Calculated properties

When Al₄ZrY (F4̄3m) is calculated with PET-OMat-S (machine-learned potential), the unit-cell volume is 455.9 Å³ and the number of atoms in the cell is 24. We ran DFT-PBEsol on GaP (gallium(III) phosphide) and found that its cell volume V is 160.6 Å³ and its number of formula units Z is 4. We ran optB86b-vdW on Zn₂AlSrSi₂ (P3̄m1) and found that its volume of the conventional unit cell (Z = 1) is 114.7 Å³ and its volume per atom is 19.11 Å³. When NbTa₂CN₂ (Amm2) is calculated with DFT-PBE, the unit cell volume (Z = 2) is 141.2 Å³ and the volume per atom is 11.77 Å³.